Computed values

Within r2SCAN, harmonic, BaIn2Te4 in Cccm is found to have an edge wavenumber ratio ν_high/ν_low for the first gap in the r2SCAN lattice vibration spectrum (1 in the absence of a gap) of 1, a zero-point vibrational energy (ZPVE) from the r2SCAN meta-GGA of 17.7 meV/atom and a vibrational entropy S_vib at 298 K (r2SCAN) of 339.5 J/(mol K). CoAl5(BO3)6 in P-3 was studied in r2SCAN, harmonic, where its edge wavenumber ratio ν_high/ν_low for the first gap in the r2SCAN lattice vibration spectrum (1 in the absence of a gap) equals 1.08, its zero-point vibrational energy (ZPVE) from the r2SCAN meta-GGA equals 114.1 meV/atom and its vibrational entropy S_vib at 298 K (r2SCAN) equals 276 J/(mol K). Within r2SCAN, harmonic, TaSn2 in Fddd is found to have an edge wavenumber ratio ν_high/ν_low for the first gap in the r2SCAN lattice vibration spectrum (1 in the absence of a gap) of 1, a zero-point vibrational energy (ZPVE) from the r2SCAN meta-GGA of 21.9 meV/atom and a vibrational entropy S_vib at 298 K (r2SCAN) of 124.2 J/(mol K). Within r2SCAN, harmonic, Zr3NbC4 in R-3m is found to have an edge wavenumber ratio ν_high/ν_low for the first gap in the r2SCAN lattice vibration spectrum (1 in the absence of a gap) of 1.36, a zero-point vibrational energy (ZPVE) from the r2SCAN meta-GGA of 69.7 meV/atom and a vibrational entropy S_vib at 298 K (r2SCAN) of 136.0 J/(mol K). Within r2SCAN, harmonic, Ho4As3S in I4/mmm is found to have an edge wavenumber ratio ν_high/ν_low for the first gap in the r2SCAN lattice vibration spectrum (1 in the absence of a gap) of 1.13, a zero-point vibrational energy (ZPVE) from the r2SCAN meta-GGA of 27.6 meV/atom and a vibrational entropy S_vib at 298 K (r2SCAN) of 289.6 J/(mol K). Within r2SCAN, harmonic, Mg7Ag2 in P-3m1 is found to have an edge wavenumber ratio ν_high/ν_low for the first gap in the r2SCAN lattice vibration spectrum (1 in the absence of a gap) of 1, a zero-point vibrational energy (ZPVE) from the r2SCAN meta-GGA of 31.2 meV/atom and a vibrational entropy S_vib at 298 K (r2SCAN) of 315.0 J/(mol K). Pd4AuB in C2/m was studied in r2SCAN, harmonic, where its edge wavenumber ratio ν_high/ν_low for the first gap in the r2SCAN lattice vibration spectrum (1 in the absence of a gap) equals 1.13, its zero-point vibrational energy (ZPVE) from the r2SCAN meta-GGA equals 35.8 meV/atom and its vibrational entropy S_vib at 298 K (r2SCAN) equals 207.6 J/(mol K). BeZnSi2P4 in I-4 was studied in r2SCAN, harmonic, where its edge wavenumber ratio ν_high/ν_low for the first gap in the r2SCAN lattice vibration spectrum (1 in the absence of a gap) equals 1.13, its zero-point vibrational energy (ZPVE) from the r2SCAN meta-GGA equals 61.8 meV/atom and its vibrational entropy S_vib at 298 K (r2SCAN) equals 155.2 J/(mol K). Within r2SCAN, harmonic, Ti4Ge3 in I-43d is found to have an edge wavenumber ratio ν_high/ν_low for the first gap in the r2SCAN lattice vibration spectrum (1 in the absence of a gap) of 1.11, a zero-point vibrational energy (ZPVE) from the r2SCAN meta-GGA of 37.9 meV/atom and a vibrational entropy S_vib at 298 K (r2SCAN) of 196.7 J/(mol K). Within r2SCAN+rVV10, harmonic, Sb7(PF6)F34 in P-1 (remark: relaxed again to a volume 10% smaller than its try's) is found to have an edge wavenumber ratio ν_high/ν_low for the first gap in the r2SCAN lattice vibration spectrum (1 in the absence of a gap) of 1.06, a zero-point vibrational energy (ZPVE) from the r2SCAN meta-GGA of 61.0 meV/atom and a vibrational entropy S_vib at 298 K (r2SCAN) of 1176 J/(mol K). Within r2SCAN, harmonic, Y2Ru in I4/mcm is found to have an edge wavenumber ratio ν_high/ν_low for the first gap in the r2SCAN lattice vibration spectrum (1 in the absence of a gap) of 1, a zero-point vibrational energy (ZPVE) from the r2SCAN meta-GGA of 21.5 meV/atom and a vibrational entropy S_vib at 298 K (r2SCAN) of 125.1 J/(mol K). MoO2F in P3121 was studied in r2SCAN+rVV10, harmonic, where its edge wavenumber ratio ν_high/ν_low for the first gap in the r2SCAN lattice vibration spectrum (1 in the absence of a gap) equals 1.29, its zero-point vibrational energy (ZPVE) from the r2SCAN meta-GGA equals 68.2 meV/atom and its vibrational entropy S_vib at 298 K (r2SCAN) equals 73.6 J/(mol K). Ca2In3Sn3 in R-3m was studied in r2SCAN, harmonic, where its edge wavenumber ratio ν_high/ν_low for the first gap in the r2SCAN lattice vibration spectrum (1 in the absence of a gap) equals 1.5, its zero-point vibrational energy (ZPVE) from the r2SCAN meta-GGA equals 17.7 meV/atom and its vibrational entropy S_vib at 298 K (r2SCAN) equals 379.2 J/(mol K). Within r2SCAN, harmonic, hexagonal lithium zinc antimonide (LiZnSb) in P63mc (element: Li) is found to have an edge wavenumber ratio ν_high/ν_low for the first gap in the r2SCAN lattice vibration spectrum (1 in the absence of a gap) of 1, a zero-point vibrational energy (ZPVE) from the r2SCAN meta-GGA of 28.1 meV/atom, a vibrational entropy S_vib at 298 K (r2SCAN) of 108.6 J/(mol K), a lithium phonon band centre ωav (r2SCAN) of 205 1/cm, a lithium mean force constant ⟨F⟩ calculated with r2SCAN of 18 N/m and a one-dimensional root-mean-square displacement of lithium at 0 K from r2SCAN of 0.1142 Å. rock-salt cadmium(II) sulfide (CdS) in Fm-3m was studied in r2SCAN+rVV10, harmonic, where its edge wavenumber ratio ν_high/ν_low for the first gap in the r2SCAN lattice vibration spectrum (1 in the absence of a gap) equals 1, its zero-point vibrational energy (ZPVE) from the r2SCAN meta-GGA equals 27.3 meV/atom and its vibrational entropy S_vib at 298 K (r2SCAN) equals 74.6 J/(mol K). In the lab, CdS (wurtzite, P63mc) shows a standard entropy of 71 J/(mol K) (298 K). Within r2SCAN, harmonic, Gd3Pd4Zn4 in Immm is found to have an edge wavenumber ratio ν_high/ν_low for the first gap in the r2SCAN lattice vibration spectrum (1 in the absence of a gap) of 1, a zero-point vibrational energy (ZPVE) from the r2SCAN meta-GGA of 21.3 meV/atom and a vibrational entropy S_vib at 298 K (r2SCAN) of 471 J/(mol K). SnGe2O6 in P-31m was studied in r2SCAN, harmonic, where its edge wavenumber ratio ν_high/ν_low for the first gap in the r2SCAN lattice vibration spectrum (1 in the absence of a gap) equals 1.02, its zero-point vibrational energy (ZPVE) from the r2SCAN meta-GGA equals 80.5 meV/atom and its vibrational entropy S_vib at 298 K (r2SCAN) equals 129.6 J/(mol K). Within r2SCAN+rVV10, harmonic, LaGaTe2 in P21/m (element: Ga) is found to have an edge wavenumber ratio ν_high/ν_low for the first gap in the r2SCAN lattice vibration spectrum (1 in the absence of a gap) of 1.14, a zero-point vibrational energy (ZPVE) from the r2SCAN meta-GGA of 18.5 meV/atom, a vibrational entropy S_vib at 298 K (r2SCAN) of 182.8 J/(mol K), a gallium phonon band centre ωav (r2SCAN) of 100 1/cm, a gallium mean force constant ⟨F⟩ calculated with r2SCAN of 54 N/m and a one-dimensional root-mean-square displacement of gallium at 0 K from r2SCAN of 0.0573 Å. Si2Te in Cmcm was studied in r2SCAN+D4, harmonic, where its edge wavenumber ratio ν_high/ν_low for the first gap in the r2SCAN lattice vibration spectrum (1 in the absence of a gap) equals 1, its zero-point vibrational energy (ZPVE) from the r2SCAN meta-GGA equals 46.4 meV/atom and its vibrational entropy S_vib at 298 K (r2SCAN) equals 88.5 J/(mol K). Within r2SCAN, harmonic, titanium nickelide (TiNi) in P31m is found to have an edge wavenumber ratio ν_high/ν_low for the first gap in the r2SCAN lattice vibration spectrum (1 in the absence of a gap) of 1, a zero-point vibrational energy (ZPVE) from the r2SCAN meta-GGA of 32.8 meV/atom and a vibrational entropy S_vib at 298 K (r2SCAN) of 63.6 J/(mol K). Measurements on TiNi (CsCl type, Pm-3m) find a standard entropy of 12.7 cal/(mol K) (298 K). Within r2SCAN, harmonic, AGS (AgGaS2) in P3m1 is found to have an edge wavenumber ratio ν_high/ν_low for the first gap in the r2SCAN lattice vibration spectrum (1 in the absence of a gap) of 1.07, a zero-point vibrational energy (ZPVE) from the r2SCAN meta-GGA of 32.3 meV/atom and a vibrational entropy S_vib at 298 K (r2SCAN) of 148.0 J/(mol K). Experimentally, AgGaS2 (I-42d) has a standard entropy of 145.1 J/(mol K) (298 K, EMF). Sc3AsTe2 in R-3m was studied in r2SCAN+rVV10, harmonic, where its edge wavenumber ratio ν_high/ν_low for the first gap in the r2SCAN lattice vibration spectrum (1 in the absence of a gap) equals 1.12, its zero-point vibrational energy (ZPVE) from the r2SCAN meta-GGA equals 30.4 meV/atom and its vibrational entropy S_vib at 298 K (r2SCAN) equals 201.6 J/(mol K). Sc2MoO6 in P321 was studied in r2SCAN, harmonic, where its edge wavenumber ratio ν_high/ν_low for the first gap in the r2SCAN lattice vibration spectrum (1 in the absence of a gap) equals 1.01, its zero-point vibrational energy (ZPVE) from the r2SCAN meta-GGA equals 70.0 meV/atom and its vibrational entropy S_vib at 298 K (r2SCAN) equals 158.4 J/(mol K). Mo2BeB in Amm2 (element: Mo) was studied in r2SCAN, harmonic, where its edge wavenumber ratio ν_high/ν_low for the first gap in the r2SCAN lattice vibration spectrum (1 in the absence of a gap) equals 1.74, its zero-point vibrational energy (ZPVE) from the r2SCAN meta-GGA equals 75.2 meV/atom, its vibrational entropy S_vib at 298 K (r2SCAN) equals 64.8 J/(mol K), its molybdenum phonon band centre ωav (r2SCAN) equals 217 1/cm, its molybdenum mean force constant ⟨F⟩ calculated with r2SCAN equals 291 N/m and its one-dimensional root-mean-square displacement of molybdenum at 0 K from r2SCAN equals 0.0296 Å. Within r2SCAN, harmonic, FeSi-type PdAl is found to have an edge wavenumber ratio ν_high/ν_low for the first gap in the r2SCAN lattice vibration spectrum (1 in the absence of a gap) of 1.3, a zero-point vibrational energy (ZPVE) from the r2SCAN meta-GGA of 38.4 meV/atom and a vibrational entropy S_vib at 298 K (r2SCAN) of 57.2 J/(mol K). Within r2SCAN, harmonic, ReAl12 in Im-3 is found to have an edge wavenumber ratio ν_high/ν_low for the first gap in the r2SCAN lattice vibration spectrum (1 in the absence of a gap) of 1, a zero-point vibrational energy (ZPVE) from the r2SCAN meta-GGA of 45.3 meV/atom and a vibrational entropy S_vib at 298 K (r2SCAN) of 311 J/(mol K). Within r2SCAN+D4, harmonic, scandium oxide bromide (ScOBr) in Pmmn is found to have an edge wavenumber ratio ν_high/ν_low for the first gap in the r2SCAN lattice vibration spectrum (1 in the absence of a gap) of 1, a zero-point vibrational energy (ZPVE) from the r2SCAN meta-GGA of 51.2 meV/atom and a vibrational entropy S_vib at 298 K (r2SCAN) of 79.5 J/(mol K). Within r2SCAN, harmonic, MnFeGa in P63/mmc is found to have an edge wavenumber ratio ν_high/ν_low for the first gap in the r2SCAN lattice vibration spectrum (1 in the absence of a gap) of 1, a zero-point vibrational energy (ZPVE) from the r2SCAN meta-GGA of 34.7 meV/atom and a vibrational entropy S_vib at 298 K (r2SCAN) of 90.0 J/(mol K). Within r2SCAN, harmonic, lithium metagermanate (Li2GeO3) in Cmc21 (element: Li) is found to have an edge wavenumber ratio ν_high/ν_low for the first gap in the r2SCAN lattice vibration spectrum (1 in the absence of a gap) of 1.11, a zero-point vibrational energy (ZPVE) from the r2SCAN meta-GGA of 78.3 meV/atom, a vibrational entropy S_vib at 298 K (r2SCAN) of 93.0 J/(mol K), a lithium phonon band centre ωav (r2SCAN) of 419 1/cm, a lithium mean force constant ⟨F⟩ calculated with r2SCAN of 77 N/m and a one-dimensional root-mean-square displacement of lithium at 0 K from r2SCAN of 0.081 Å. Within r2SCAN, harmonic, Sc2W3O12 in Pbcn is found to have an edge wavenumber ratio ν_high/ν_low for the first gap in the r2SCAN lattice vibration spectrum (1 in the absence of a gap) of 1.1, a zero-point vibrational energy (ZPVE) from the r2SCAN meta-GGA of 71.3 meV/atom and a vibrational entropy S_vib at 298 K (r2SCAN) of 389 J/(mol K). La2(CN2)3 in C2/c was studied in r2SCAN, harmonic, where its edge wavenumber ratio ν_high/ν_low for the first gap in the r2SCAN lattice vibration spectrum (1 in the absence of a gap) equals 1.46, its zero-point vibrational energy (ZPVE) from the r2SCAN meta-GGA equals 104.4 meV/atom and its vibrational entropy S_vib at 298 K (r2SCAN) equals 210 J/(mol K). Within r2SCAN, harmonic, DyNiIn in P-62m (element: Ni) is found to have an edge wavenumber ratio ν_high/ν_low for the first gap in the r2SCAN lattice vibration spectrum (1 in the absence of a gap) of 1.14, a zero-point vibrational energy (ZPVE) from the r2SCAN meta-GGA of 21.7 meV/atom, a vibrational entropy S_vib at 298 K (r2SCAN) of 123.9 J/(mol K), a nickel phonon band centre ωav (r2SCAN) of 138 1/cm, a nickel mean force constant ⟨F⟩ calculated with r2SCAN of 70 N/m and a one-dimensional root-mean-square displacement of nickel at 0 K from r2SCAN of 0.04776 Å.